DFT results

GGA-PBEsol run on HfNi4Ag (#216) finished: density of states within about 0.4 eV of the Fermi energy = 0.769 states/eV per atom
HISS run on Ba4Ca3Mg (#123), neutral Ca vacancy (12-fold site), 32-atom simulation cell finished: density of states within about 0.4 eV of the Fermi energy = 1.108 states/eV per atom
LDA run on K3MgCoBiO6 (#5) finished: density of states within about 0.4 eV of the Fermi energy = 0.307 states/eV per atom, spin polarisation in the vicinity of the Fermi level = -95.37 %, maximum site-projected spin moment = 2.651 μB
AM05 run on MnCoRuSn (Pmmm) finished: density of states within about 0.4 eV of the Fermi energy = 0.711 states/eV per atom, spin polarisation in the vicinity of the Fermi level = 36.58 %, maximum site-projected spin moment = 3.301 μB
PBEsol+SOC run on CdTe5 (#10) finished: density of states within about 0.4 eV of the Fermi energy = 0.469 states/eV per atom
r2SCAN+rVV10 run on Ag3AlB8 (#191) finished: density of states within about 0.4 eV of the Fermi energy = 0.216 states/eV per atom
r²SCAN run on V5Sb4 (#87), W substituting for vanadium (12-fold site), substituted fraction x = 1/15 finished: density of states within about 0.4 eV of the Fermi energy = 0.669 states/eV per atom
OFR2 run on Ti5Al11 (#99) finished: density of states within about 0.4 eV of the Fermi energy = 0.453 states/eV per atom
WC run on Sr2Au4ZnAgAl4 (C2/m), at 2 GPa finished: density of states within about 0.4 eV of the Fermi energy = 0.349 states/eV per atom
GGA-PBEsol run on TiPd7 (#225), neutral Ti vacancy, 32-atom simulation cell finished: density of states within about 0.4 eV of the Fermi energy = 1.123 states/eV per atom
vdW-DF-C09 run on Zr5Sb3S (#162) finished: density of states within about 0.4 eV of the Fermi energy = 0.555 states/eV per atom
TASK run on La8Ge5Bi (#82) finished: density of states within about 0.4 eV of the Fermi energy = 0.547 states/eV per atom